Calculated properties

Na2CeCu2Te4 in #12 by r2SCAN+rVV10 (remark: the magnetic order is undecided) -> net moment 0.00 μB per formula unit
Bi4S5 in I4/m by r2SCAN+rVV10 -> magnetic moment per formula unit 0.00 μB
ScMnRhPt in F-43m by WC -> magnetic moment 4.64 μB/formula unit
Mn$_2$S$_6$Ta in C2/m, no. 12 by r²SCAN (remark: doubtful: the k-mesh, or the interpolation on it, may be too coarse; other calculations of this phase find no net moment) -> magnetic moment per formula unit 5.84 μB
SSe$_2$Zr in P2$_1$/m, no. 11 by r2SCAN+rVV10 -> net moment per formula unit 0.00 μB
BiCaF$_7$ in Imma, no. 74 by HSE06 -> total spin moment per formula unit 0.00 μB
SrGa2Te4 in I422 by HSE06 -> net moment 0.00 μB per formula unit
IrO$_6$RuSr in P312, no. 149 by WC (remark: other calculations of this phase find no net moment) -> net magnetic moment 0.84 μB/formula unit
UNi2Sn2 in I4/mmm by r²SCAN -> total spin moment 0.00 μB per formula unit
Fe4CoPt5 in P4/mmm by LDA (remark: another spin order may be lower) -> magnetic moment per formula unit 14.63 μB
BiMn$_3$Te$_2$ in R$\bar{3}$m, no. 166 by r²SCAN -> total magnetic moment 4.10 μB/formula unit
La3B2N4 in Immm by r²SCAN -> net moment 0.00 μB per formula unit